Simulation summary

Formula & Symmetry & Method & Result \\
\hline
CaMnBr₅Cl & P1, #1 & rVV10 & cell volume V 232.6 Å³; number of atoms in the cell 8 \\
MgZnS₂ & P-4m2, #115 & PET-MAD-S 1.6 (machine-learned potential) & cell volume V 84.30 Å³; number of formula units Z 1 \\
ScPdGe & P-62m, #189 & DFT-PBE & cell volume V (9 atoms) 156.7 Å³; volume per atom 17.41 Å³ \\
HfMoP & P-62m, #189 & PET-MAD-S 1.6 (machine-learned potential) & cell volume V 141.3 Å³; number of formula units Z 3 \\
Ta₆NbRu₂ & C2/m, #12 & DFT-r2SCAN & cell volume V (18 atoms) 304.2 Å³; volume per atom 16.90 Å³ \\
LiTiHF₆ & P1, #1 & DFT-r2SCAN & cell volume V (Z = 1) 104.0 Å³ \\
Cs₂TlCl₃ & Immm, #71 & PET-OMAD-S+D3(BJ) (machine-learned potential) & cell volume V (Z = 2) 427.7 Å³; volume per atom 35.65 Å³ \\
CsNaSb & C2/m, #12 & r2SCAN+rVV10 & cell volume V (Z = 4) 492.1 Å³ \\
CaLaLiSSe₂ & Cmcm, #63 & DFT-PBEsol & cell volume V 570.5 Å³; number of formula units Z 4 \\
FePtSi₂ & Pmn2₁, #31 & DFT-r2SCAN & cell volume V 108.6 Å³; number of atoms in the cell 8 \\
Li2MgNb4O8 & P2/m & DFT-r2SCAN & cell volume V (Z = 1) 154.0 Å³ \\
K₄MgCdSn₂ & P-6m2, #187 & DFT-PBEsol & cell volume V 282.9 Å³; number of formula units Z 1; volume per atom 35.37 Å³ \\
AcBe2SeBr5 & P-421m & r2SCAN+rVV10 & cell volume V 488.2 Å³; number of formula units Z 2 \\
Ba2GaTaO6 & Cmcm & DFT-r2SCAN & cell volume V 526.8 Å³; number of formula units Z 4 \\
Y₂PtAs₂ & P6₃mc, #186 & DFT-r2SCAN & cell volume V (10 atoms) 222.1 Å³ \\
Cu₂NiF₅ & Cmcm, #63 & r2SCAN+U & cell volume V (Z = 4) 409.9 Å³ \\
CdGeSeTe & P3m1 & rVV10 & cell volume V 248.5 Å³; number of atoms in the cell 8; volume per atom 31.06 Å³ \\
HfSe₂IBr & P-1, #2 & r2SCAN+rVV10 & cell volume V (Z = 2) 295.6 Å³ \\
Li3B4O6N & Cc & DFT-r2SCAN & cell volume V 381.4 Å³; number of formula units Z 4 \\
AgCuAl & Imm2 & DFT-PBEsol & cell volume V (Z = 2) 84.76 Å³; volume per atom 14.13 Å³ \\
CoC4N2H8O4 & C2/m & MACE-MPA-0+D3(BJ) (machine-learned potential) & cell volume V (Z = 2) 329.8 Å³ \\
Rb₂Si₃Te₅ & C2/m, #12 & DFT-PBEsol & cell volume V 675.6 Å³; number of formula units Z 2; volume per atom 33.78 Å³ \\
Cu4V3O8 & R3 & r2SCAN+U & cell volume V (hexagonal axes) 510.8 Å³; number of atoms in the cell 45 \\
ordered In₀.₅Ga₀.₂₅Al₀.₂₅As & Amm2, #38 & PET-OMAD-S (machine-learned potential) & cell volume V (16 atoms) 406.7 Å³ \\